* CuN6O12PbTl2 in #69: r²SCAN vibrational entropy (50 K) 114 J/(mol K), vibrational entropy (100 K) 262 J/(mol K), vibrational entropy (200 K) 480 J/(mol K), vibrational entropy (298 K) 629 J/(mol K), vibrational entropy (600 K) 935 J/(mol K), vibrational entropy (1000 K) 1188 J/(mol K)
* Bi2STe2 in #11: r²SCAN+rVV10 vibrational entropy (50 K) 58.0 J/(mol K), vibrational entropy (100 K) 119.0 J/(mol K), vibrational entropy (200 K) 196.0 J/(mol K), vibrational entropy (298 K) 243.5 J/(mol K), vibrational entropy (600 K) 329.5 J/(mol K), vibrational entropy (1000 K) 393.0 J/(mol K)
* Ca4AsPO in I4mm: r²SCAN vibrational entropy (50 K) 17.5 J/(mol K), vibrational entropy (100 K) 66.5 J/(mol K), vibrational entropy (200 K) 151.9 J/(mol K), vibrational entropy (298 K) 212.1 J/(mol K), vibrational entropy (600 K) 328.3 J/(mol K), vibrational entropy (1000 K) 415.8 J/(mol K)
* CuRbSe4Sm2 in #63: r²SCAN+rVV10 vibrational entropy (50 K) 48.8 J/(mol K), vibrational entropy (100 K) 133.6 J/(mol K), vibrational entropy (200 K) 253.6 J/(mol K), vibrational entropy (298 K) 329.6 J/(mol K), vibrational entropy (600 K) 466.4 J/(mol K), vibrational entropy (1000 K) 568.0 J/(mol K)
* Cd7HgTe8 in #216: r²SCAN+rVV10 vibrational entropy (50 K) 182 J/(mol K), vibrational entropy (100 K) 374 J/(mol K), vibrational entropy (200 K) 622 J/(mol K), vibrational entropy (298 K) 776 J/(mol K), vibrational entropy (600 K) 1051 J/(mol K), vibrational entropy (1000 K) 1254 J/(mol K)
* CoCuS4Sn in #74: r²SCAN vibrational entropy (50 K) 13.3 J/(mol K), vibrational entropy (100 K) 49.7 J/(mol K), vibrational entropy (200 K) 126.0 J/(mol K), vibrational entropy (298 K) 184.1 J/(mol K), vibrational entropy (600 K) 298.9 J/(mol K), vibrational entropy (1000 K) 386.4 J/(mol K)
* Sr4As2Te in Fd-3m: r²SCAN+rVV10 vibrational entropy (50 K) 54.6 J/(mol K), vibrational entropy (100 K) 133.7 J/(mol K), vibrational entropy (200 K) 240.1 J/(mol K), vibrational entropy (298 K) 307.3 J/(mol K), vibrational entropy (600 K) 427.7 J/(mol K), vibrational entropy (1000 K) 516.6 J/(mol K)
* MgO2V in #166: r²SCAN+U vibrational entropy (50 K) 0.8 J/(mol K), vibrational entropy (100 K) 7.6 J/(mol K), vibrational entropy (200 K) 33.6 J/(mol K), vibrational entropy (298 K) 60.4 J/(mol K), vibrational entropy (600 K) 120.4 J/(mol K), vibrational entropy (1000 K) 168.8 J/(mol K)
* CdTe2Zn in #8: r²SCAN+rVV10 vibrational entropy (50 K) 35.2 J/(mol K), vibrational entropy (100 K) 79.6 J/(mol K), vibrational entropy (200 K) 140.0 J/(mol K), vibrational entropy (298 K) 178.0 J/(mol K), vibrational entropy (600 K) 246.8 J/(mol K), vibrational entropy (1000 K) 297.2 J/(mol K)
* O14S2Sm2Te2Zn in #2: r²SCAN vibrational entropy (50 K) 40 J/(mol K), vibrational entropy (100 K) 130 J/(mol K), vibrational entropy (200 K) 300 J/(mol K), vibrational entropy (298 K) 435 J/(mol K), vibrational entropy (600 K) 731 J/(mol K), vibrational entropy (1000 K) 979 J/(mol K)
* NiSnF4 in P-1: r²SCAN+U vibrational entropy (50 K) 16.2 J/(mol K), vibrational entropy (100 K) 49.8 J/(mol K), vibrational entropy (200 K) 114.6 J/(mol K), vibrational entropy (298 K) 163.8 J/(mol K), vibrational entropy (600 K) 261.6 J/(mol K), vibrational entropy (1000 K) 336.0 J/(mol K)
* MnO3Zn2 in #9: r²SCAN+U vibrational entropy (50 K) 11.4 J/(mol K), vibrational entropy (100 K) 39.0 J/(mol K), vibrational entropy (200 K) 91.8 J/(mol K), vibrational entropy (298 K) 135.6 J/(mol K), vibrational entropy (600 K) 228.6 J/(mol K), vibrational entropy (1000 K) 302.4 J/(mol K)